Computed values

compound & space group & theory & result \\
\hline
Lu$_2$Pt$_2$Ga & C2/m & HISS & volume of the conventional unit cell (Z = 2) 198.0 Å³ \\
wurtzite zinc selenide & P6$_3$mc & PET-OMat-S (machine-learned potential) & unit-cell volume 94.59 Å³; number of atoms in the cell 4 \\
Ga$_2$SiTe & I$\bar{4}$2d & PBE & conventional cell volume 426.9 Å³; number of formula units Z 4 \\
Ba$_4$InNbO$_8$ & C2/m & PBE & volume of the conventional unit cell (Z = 2) 476.6 Å³; volume per atom 17.02 Å³ \\